Q: What does PBEsol give for CuCo2Zr3 (P4/mmm)?
A: The unit cell volume is 95.26 Å³ and the number of formula units Z is 1.

Q: What does PBEsol give for Zr4TiZn (P4/mmm)?
A: The volume of the unit cell is 119.4 Å³, the number of formula units Z is 1 and the volume per atom is 19.89 Å³.

Q: What does PBEsol give for NiRuMnGe (F-43m)?
A: The volume of the conventional unit cell (Z = 4) is 201.0 Å³.

Task: estimate the LDA result for AlCu2Ta (Fm-3m).
Answer: unit cell volume 213.6 Å³, number of atoms in the cell 16 and volume per atom 13.35 Å³

Task: estimate the LDA result for Au4PtBa (Cmmm).
Answer: cell volume (Z = 2) 245.1 Å³ and volume per atom 20.43 Å³

Q: What does r2SCAN+D4 give for Yb2O3 (P-3m1)?
A: The unit cell volume (Z = 1) is 63.40 Å³.

Task: estimate the SevenNet-0+D3(BJ) (machine-learned potential) result for paraelectric NbLiO3.
Answer: cell volume V (hexagonal axes) 326.2 Å³ and number of atoms in the cell 30

Q: What does PET-OMat-S (machine-learned potential) give for CuMnZr4 (P4/mmm)?
A: The cell volume (Z = 1) is 113.2 Å³.